DFT results

| Compound | Symmetry | Theory | Reflectance at 450 nm [%] | Reflectance at 550 nm [%] | Reflectance at 633 nm [%] | Reflectance at 650 nm [%] |
|---|---|---|---|---|---|---|
| Ni3 Pd1 Zr4 | No. 25 | r²SCAN | 50 | 53 | 54 | 54 |
| Al2 Ir2 Sc1 | No. 127 | r²SCAN | 47 | 50 | 52 | 54 |
| Al2 Cr1 Ir2 Ni1 V2 | No. 115 | r²SCAN | 53 | 51 | 50 | 50 |
| Pd1 S3 Y4 | No. 65 | r²SCAN | 35 | 37 | 41 | 40 |
| Sc3Hf2Cu3 | Immm | r²SCAN | 41 | 48 | 52 | 53 |
| Hf5 Ti1 | No. 189 | r²SCAN | 55 | 58 | 56 | 55 |
| RhAs3 | Im-3 | r²SCAN | 53 | 49 | 49 | 48 |
| Cu4 Zn4 Zr3 | No. 71 | r²SCAN | 52 | 59 | 63 | 63 |
| LaAg2Sn2 | P21/m | r²SCAN | 52 | 53 | 54 | 54 |
| Ag1 Ba2 Bi3 Pt4 | No. 115 | r2SCAN+rVV10 | 43 | 53 | 51 | 51 |
| La1 O6 Pt1 Sr2 | No. 225 | r²SCAN | 13 | 10 | 11 | 11 |
| Au2 Mg4 Sr1 | No. 136 | r²SCAN | 73 | 77 | 76 | 77 |
| Ag1 Ca2 Zn1 | No. 11 | r²SCAN | 65 | 72 | 70 | 71 |
| Be3 Nb1 | No. 166 | r²SCAN | 53 | 52 | 52 | 53 |
| Mg4RuPtGe2 | P-6m2 | r²SCAN | 48 | 47 | 49 | 48 |
| Ga4 Mg1 Zn4 | No. 139 | r²SCAN | 87 | 84 | 82 | 82 |
| Sc3Pt2Sn3 | P-62m | r²SCAN | 53 | 54 | 58 | 58 |
| rhodium diselenide | No. 58 | r²SCAN | 47 | 43 | 41 | 39 |
| Ag1 Ga6 La1 | No. 123 | r²SCAN | 62 | 58 | 58 | 59 |
| Ge1 Rh1 Zr2 | No. 26 | r²SCAN | 51 | 56 | 57 | 57 |
| Al5 Ga1 Zn6 | No. 65 | r²SCAN | 87 | 79 | 73 | 72 |
| Ni5 Rh1 Sc6 | No. 65 | r²SCAN | 36 | 33 | 42 | 45 |
| In1 Rh2 Y1 | No. 123 | r²SCAN | 39 | 47 | 54 | 55 |
| Hf1 Ni2 P2 Y1 | No. 194 | r²SCAN | 35 | 32 | 48 | 49 |
| Fe1 Mn1 Ti1 W1 | No. 216 | r²SCAN | 57 | 63 | 61 | 61 |
| B1 Pd2 Rh4 Zr2 | No. 139 | r²SCAN | 56 | 53 | 55 | 57 |
| B2 YbZn | - | r²SCAN | 47 | 47 | 59 | 62 |
| TiTa2S6 | C2/m | r2SCAN+rVV10 | 23 | 41 | 42 | 41 |
| Ba2AuGe3 | Fmmm | r²SCAN | 39 | 43 | 44 | 44 |
| In1 Pd6 Sb1 Sr2 | No. 12 | r²SCAN | 53 | 53 | 51 | 51 |
| In1 Ta2 Te4 | No. 44 | r2SCAN+rVV10 | 39 | 39 | 40 | 39 |
| Pd6CuAg | P4/mmm | r²SCAN | 62 | 65 | 68 | 69 |